First-principles data

A15 PtNb3 [Pm-3n], Cr on the Nb site (Cr_Nb), site fraction 1/24 / HSE06 / electronic density of states near the Fermi level (within about 0.4 eV) 0.736 states/eV per atom / spin polarization around the Fermi energy 1.78 % / net magnetic moment of the simulation cell (spin only) 1.922 μ_B / largest on-site spin moment 3.404 μ_B
BiSnIn3 [P-1] / r2SCAN / electronic density of states near the Fermi level (within about 0.4 eV) 0.380 states/eV per atom
Zn4FeSc [F-43m], neutral Zn antisite on the Fe site (Zn_Fe), 24-atom simulation cell / PBEsol / electronic density of states near the Fermi level (within about 0.4 eV) 0.321 states/eV per atom / spin polarization around the Fermi energy -32.75 % / net magnetic moment of the simulation cell (spin only) 0.392 μ_B / largest on-site spin moment 0.474 μ_B
Cu5In [Pm] / PBEsol / electronic density of states near the Fermi level (within about 0.4 eV) 0.307 states/eV per atom
La2Ni4AlP3 [P-4m2], neutral P vacancy (4-fold site), 30-atom cell / HSE06 / electronic density of states near the Fermi level (within about 0.4 eV) 0.447 states/eV per atom
Ga2ZnRh2La3 [Amm2] / HSE12s / electronic density of states near the Fermi level (within about 0.4 eV) 0.605 states/eV per atom
CrV6Ge [R-3] / vdW-DF3-opt1 / electronic density of states near the Fermi level (within about 0.4 eV) 0.964 states/eV per atom
Cu2Rh7Sr3 [R-3m], P = 10 GPa / r2SCAN / electronic density of states near the Fermi level (within about 0.4 eV) 0.974 states/eV per atom